DFT results

r²SCAN+U gives K4AgCu3F12 (I4/mmm) a K 3p electron count per atom (filled states) of 6.0, an occupied K 3p band centre relative to the VBM of -11.51 eV, an Ag 4d electron count per atom (filled states) of 9.4, an occupied Ag 4d band centre relative to the VBM of -2.45 eV, a Cu 3d electron count per atom (filled states) of 9.1 and an occupied Cu 3d band centre relative to the VBM of -3.47 eV. hybrid DFT (HSE06) predicts that MgCdHg2Se4 (P3m1) (P3m1 atomic arrangement with 30% mixed pairs) has a computed band gap E_g of 0.72 eV. DFT (r2SCAN) predicts that KMo3S3 (P6_3/m) has a formation energy of -0.95 eV per atom. r²SCAN+U gives V4OF11 (P1) a Curie point T_c of 16 K, a MFA critical temperature T_c of 232 K, a Curie–Weiss temperature of 109 K and a magnon bandwidth of 181 meV.